Hf4Zn [I4/mmm] by r²SCAN → N(EF) 1.02 per eV per atom
BaMg2In2 [P4/mmm, #123] by r²SCAN → N(EF) 0.46 per eV per atom
Sr3Ag3Zn2 [Cmcm, #63] by r²SCAN → N(EF) 0.55 per eV per atom
Y2Rh5Zn2Sb [P4/mbm, #127] by r²SCAN → N(EF) 0.43 per eV per atom
Zr2ZnB2 [Cmmm] by r²SCAN → N(EF) 0.21 per eV per atom
CoGe13Si17P [Pm, #6] by r²SCAN → N(EF) 0.044 per eV per atom
La2Ir4CuGe3 [P-4m2, #115] by r²SCAN → N(EF) 0.50 per eV per atom
GaZr2Te4 [P2/m, #10] by r2SCAN+rVV10 → N(EF) 0.40 per eV per atom